Calculated properties

Compound; Method; Valence band lineup (ZnTe measured from TiPtGe) [eV]; Conduction band lineup (ZnTe measured from TiPtGe) [eV]
zinc-blende ZnTe (110)/cubic TiPtGe (110) stack; r²SCAN+rVV10 with HSE06 band edges; -0.87; -0.34